Simulation summary

Calculations on cubic Zr2Ni21B6 (space group Fm-3m) with r²SCAN yield a modulus of elasticity in shear of 91.2 GPa, a Young modulus of 243 GPa, a Poisson's ratio of 0.33, a density of 8.50 g/cm³, an incompressibility K of 242 GPa and a universal anisotropy index A^U of 0.00.
With r²SCAN+rVV10, we obtain for triclinic C15H10ClNO (space group P-1) a modulus of elasticity in shear of 7.3 GPa, a Young modulus of 18.5 GPa, a Poisson's ratio of 0.27, a density of 1.52 g/cm³, an incompressibility K of 12.6 GPa and a universal anisotropy index A^U of 2.2.
Calculations on orthorhombic BaNi2Sn (space group Pmmn) with r²SCAN yield a modulus of elasticity in shear of 21.3 GPa, a Young modulus of 56.8 GPa, a Poisson's ratio of 0.33, a density of 6.67 g/cm³, an incompressibility K of 55.6 GPa and a universal anisotropy index A^U of 1.4.
Calculations on rhombohedral Sc4MgPtCu2 (space group R-3m) with r²SCAN yield a modulus of elasticity in shear of 35.7 GPa, a Young modulus of 94.3 GPa, a Poisson's ratio of 0.32, a density of 5.90 g/cm³, an incompressibility K of 87.7 GPa and a universal anisotropy index A^U of 0.29.
With r²SCAN, we obtain for tetragonal VNi4Ga3 (space group P4/mmm) a modulus of elasticity in shear of 56.1 GPa, a Young modulus of 152 GPa, a Poisson's ratio of 0.36, a density of 8.58 g/cm³, an incompressibility K of 181 GPa and a universal anisotropy index A^U of 4.6.
Calculations on monoclinic CH4NaO7P2Sm (space group P21/c) with r²SCAN+rVV10 yield a modulus of elasticity in shear of 38.5 GPa, a Young modulus of 96.1 GPa, a Poisson's ratio of 0.25, a density of 3.65 g/cm³, an incompressibility K of 61.0 GPa and a universal anisotropy index A^U of 0.39.
Calculations on BaLaCuO2(BO3) (space group P4bm) with r²SCAN yield a modulus of elasticity in shear of 60 GPa and a Young modulus of 154 GPa.
With r²SCAN, we obtain for tetragonal SnGeO4 (space group I41md) a modulus of elasticity in shear of 107 GPa, a Young modulus of 277 GPa, a Poisson's ratio of 0.29, a density of 6.60 g/cm³, an incompressibility K of 211 GPa and a universal anisotropy index A^U of 2.0.